Computed values

| crystal | space group | method | unit cell volume (40 atoms) [Å³] | volume per atom [Å³] |
|---|---|---|---|---|
| tetragonal Sn4Rh | #142 | PBEsol | 911.0 | 22.78 |